DFT results

Calculations on holes in K3Si(NO3)F6 in P63/mmc with HSE06 + SOC (remark: The holes are so heavy that they may hop rather than move in bands, which the calculation assumes) yield a S at carrier concentration 1e+18 cm⁻³ and T = 900 K of 759 μV K⁻¹, a S at carrier concentration 1e+19 cm⁻³ and T = 900 K of 561 μV K⁻¹, a S at carrier concentration 1e+20 cm⁻³ and T = 900 K of 362 μV K⁻¹ and a S at carrier concentration 1e+21 cm⁻³ and T = 900 K of 158 μV K⁻¹.
With r2SCAN + SOC, we obtain for Ca2BiIrO8 in Cmmm (remark: The undoped crystal's own electrons and holes change the coefficient by 10 μV/K or more up to 10¹⁹ per cm³ at 600 K and up to 10²⁰ at 900 K, and the second set's often at heavier doping and lower temperature too. Those values hang on the gap, and on giving electrons and holes the same relaxation time. r2SCAN usually makes a gap too narrow. HSE06 gives these bands a gap of 1.25 eV) an undoped electrical conductivity over relaxation time at room temperature of 0.0011 ×10¹⁸ per Ω m s, an undoped electrical conductivity over relaxation time at 600 K of 0.21 ×10¹⁸ per Ω m s and an undoped electrical conductivity over relaxation time at 900 K of 1.2 ×10¹⁸ per Ω m s.
With r²SCAN, we obtain for ZnCrO4 in Cmcm (at 300 K) a phonon thermal conductivity (κph) of 4.5 W/mK, a lattice thermal conductivity without isotope scattering of 4.6 W/mK, a lattice thermal conductivity of a polycrystal with 100 nm grains of 3.5 W/mK, a lattice heat diffusivity of 1.8 mm²/s, a ρc_v of 2.54 MJ/(m³ K) and a heat-capacity-weighted anharmonic linewidth-to-frequency ratio in percent of 3.1.
With r2SCAN+rVV10, we obtain for a random solid solution of Ru0.267Pb0.733Te in Fm-3m (remark: The cell didn't keep the structure that is given, since its atoms moved up to 1.6 Å from their sites and it was strained by 4%, so its values are those of a distorted form) a mean Pb–Te bond distance in the given structure of 3.31 angstrom and a mean Ru–Te bond distance in the given structure of 2.85 angstrom.
Calculations on Fe2MnP in I-4 with r²SCAN yield a magnetisation μ0M of 1.90 T and an electron spin polarisation at εF of -34 %.
With r2SCAN with HSE06 band edges, we obtain for a V_{Ga} center in Ag2AlGaO4 in P-3m1 (in equilibrium with the competing phases the host would decompose into) (remark: further charges may be stable) a formation energy (EF = Eg/2) of 4.89 eV.
Calculations on a Br_{S} center in In2S2Te in I4_1md (substitution level 1/12) with SevenNet-l3i5+D3(BJ) (machine-learned potential) yield a substitution energy E_sub of -0.1 eV.
Calculations on B2CoIrN2Y2 in P-4m2 with r²SCAN yield a Co-projected spin moment magnitude from a calculation with spin-orbit coupling of 0.28 Bohr magnetons and a total spin magnetization with SOC of 0.23 μB per formula unit.
With r²SCAN, we obtain for the (100) surface of Ca3MoO6 in P21/c a surface energy of 1.0 J m-2.
Calculations on the vanadium self-interstitial in IrO9V3 in C2/c with r2SCAN with HSE06 band edges yield a (+/2+) charge transition level above the VBM of 0.52 eV and a (+/2+) charge transition level below the CBM of 1.15 eV.
With r2SCAN+rVV10, we obtain for P-62m NaO(10-10) on F-43m LiZnN(110) a separation work of 1.34 J m-2, a closest atomic contact across the interface of 1.86 angstrom and a dipole potential step across the interface of -1.16 eV.
With r2SCAN+rVV10 with HSE06 band edges, we obtain for F on Se's site in Ag2SnSeS2 in Cmc21 a spectral width of the emission at room temperature (h⁺ capture, initial q = 0) of 0.24 eV.